At the PBE+D3(BJ) level, an isolated sheet of CdI2 (cadmium iodide) (space group R-3m) (1 ML) shows a cleavage energy of 0.22 J m-2.

At the PBEsol+D3(BJ)-ATM level, a sheet of WSSe (space group R3m) (3 layers) shows a cleavage energy of 0.83 J m-2.